We ran r²SCAN+rVV10 on K₃Sm₂TbTe₆ in #12 and found that its distance to the next valence band is 0.00 eV.